DFT results

With r2SCAN+rVV10, we obtain for tetragonal SnO2(100) with a cubic ZnS(110) overlayer a work of separation of 0.388 J/m², a shortest distance across of 2.03 Å and an interface dipole of -0.374 eV.
Calculations on cubic Pr2O3(110) with a bcc Cr(110) overlayer with r2SCAN+rVV10 (remark: this method failed a lab check: work of separation) yield a work of separation of 1.66 J/m².
Calculations on fcc Co(111) with an orthorhombic IrSi(101) overlayer with r2SCAN+rVV10 yield a work of separation of 4.24 J/m², a shortest distance across of 2.20 Å and a contact potential of 0.08 eV.
Calculations on matlockite-type CaHBr(001) with a cubic BaO(100) overlayer, fit 2 with r2SCAN+rVV10 yield a work of separation of 0.242 J/m², a shortest distance across of 3.56 Å and an interface dipole of 0.00381 eV.